Calculated properties

compound, space group, theory, remark, result
arsenopyrite-type FeAsTe, -, DFT (LDA), -, volume of the conventional unit cell (12 atoms) 207.1 Å³
SrScRhS₄, "R3m, rhombohedral", DFT (r2SCAN), -, volume of the conventional unit cell (hexagonal axes) 442.9 Å³; number of formula units Z 3; volume per atom 21.09 Å³
LiPd₇, "Fm3̄m, cubic", MACE-MPA-0 (machine-learned potential), -, volume of the conventional unit cell 486.8 Å³; number of atoms in the cell 32; volume per atom 15.21 Å³
alpha-PbO2-type SnO₂, -, DFT-PBE, -, volume of the conventional unit cell 148.5 Å³; number of atoms in the cell 12
Zr2AgGa, P4/mmm, PET-MAD-S 1.6 (machine-learned potential), -, volume of the conventional unit cell (Z = 1) 76.55 Å³
NaSbO₂, "C2/c, monoclinic", DFT-PBEsol, -, volume of the conventional unit cell 241.6 Å³; number of atoms in the cell 16
ordered Ga₀.₅Al₀.₅Sb, "Pmm2, orthorhombic", DFT (LDA), -, volume of the conventional unit cell (12 atoms) 336.3 Å³
CaLa₂CoBi, "Imma, orthorhombic", SevenNet-l3i5 (machine-learned potential), -, volume of the conventional unit cell (Z = 4) 625.5 Å³
PtCu₅, "C2/m, monoclinic", MEAM (force field), -, volume of the conventional unit cell 149.5 Å³; number of atoms in the cell 12
ZrVS₄, "P2/m, monoclinic", HSE06+D3(BJ), -, volume of the conventional unit cell (Z = 1) 114.5 Å³
CaRhGeSi₂, "I4mm, tetragonal", LDA+SOC, -, volume of the conventional unit cell 172.6 Å³; number of formula units Z 2
Ti3Ru2Ga, P4/mmm, DFT-PBEsol, -, volume of the conventional unit cell 86.94 Å³; number of formula units Z 1
CaMn₃Cl₈, "R3̄m, rhombohedral", r2SCAN+U+rVV10, -, "volume of the conventional unit cell (hexagonal axes, Z = 3) 863.3 Å³"
NaSr2LaTe4, Pm, DFT (r2SCAN), -, volume of the conventional unit cell 585.8 Å³; number of formula units Z 2
Ba₂PbScTi₂O₉, "P3̄m1, trigonal", DFT (LDA), -, volume of the conventional unit cell (15 atoms) 188.1 Å³; volume per atom 12.54 Å³
GaS, "F4̄3m, cubic", r2SCAN+D3(BJ)-ATM, -, volume of the conventional unit cell (Z = 4) 195.2 Å³
Cs₂GeBr₂F₄, "I4/mmm, tetragonal", r2SCAN+rVV10, -, volume of the conventional unit cell 422.3 Å³; number of atoms in the cell 18
CdS, R-3m, PBEsol+D3, doubtful: it relaxed to a cell whose proportions differ from the given one's by over 8%, "volume of the conventional unit cell (hexagonal axes, 12 atoms) 271.8 Å³; volume per atom 22.65 Å³"
Sc5C3N, P63mc, MACE-MPA-0 (machine-learned potential), -, volume of the conventional unit cell 272.8 Å³; number of formula units Z 2; volume per atom 15.16 Å³
Zr3Ti3GeSi2, P-62m, DFT (r2SCAN), -, volume of the conventional unit cell (Z = 1) 160.0 Å³
HfZr₂Au₄Sn₄, "I4̄2m, tetragonal", DFT (r2SCAN), -, volume of the conventional unit cell 532.6 Å³; number of atoms in the cell 22
CaBr₂, "Pnma, orthorhombic", DFT (r2SCAN), -, volume of the conventional unit cell 406.4 Å³; number of formula units Z 4; volume per atom 33.86 Å³
Ir, -, PW91, -, volume of the conventional unit cell 58.25 Å³; number of atoms in the cell 4
austenite (Fe), -, DFT (r2SCAN), not the ground state; doubtful, volume of the conventional unit cell 49.13 Å³; number of atoms in the cell 4; volume per atom 12.28 Å³
GaBN₂, "Pmm2, orthorhombic", r2SCAN+rVV10, -, volume of the conventional unit cell (8 atoms) 89.01 Å³
CsYRuH₆, "F4̄3m, cubic", DFT (r2SCAN), -, volume of the conventional unit cell (36 atoms) 462.5 Å³
LiTiO₂, "P4/mmm, tetragonal", DFT-PBEsol, -, volume of the conventional unit cell (4 atoms) 33.88 Å³
MgSi₁₆O₃₂, "P2/m, monoclinic", DFT (r2SCAN), -, volume of the conventional unit cell (49 atoms) 827.1 Å³
TiTaGe₂Si₂, "C2, monoclinic", DFT (r2SCAN), -, volume of the conventional unit cell (12 atoms) 180.9 Å³
rock-salt CsBr, "Fm3̄m, cubic", PET-OMat-S (machine-learned potential), -, volume of the conventional unit cell (Z = 4) 404.8 Å³
HgSnCl6, R-3, DFT-PBEsol, -, "volume of the conventional unit cell (hexagonal axes, Z = 3) 600.9 Å³"
Co4CdIn3, P4/mmm, r2SCAN+rVV10, -, volume of the conventional unit cell (8 atoms) 115.6 Å³